Gd2ZnO4 (space group C2/m) was studied in DFT (r2SCAN), where its electrons per atom (filled shells, O 2p) equals 5.0 and its band centre from the valence band top (filled shells, O 2p) equals -1.79 eV. rhombohedral Ag₃RuO₃F₃ (space group R3) was studied in DFT (r2SCAN), where its electrons per atom (filled shells, Ag 4d) equals 9.8, its band centre from the Fermi level (filled shells, Ag 4d) equals -2.16 eV, its electrons per atom (filled shells, Ru 4d) equals 5.5, its band centre from the Fermi level (filled shells, Ru 4d) equals -4.91 eV, its electrons per atom (filled shells, O 2p) equals 4.8 and its band centre from the Fermi level (filled shells, O 2p) equals -3.98 eV.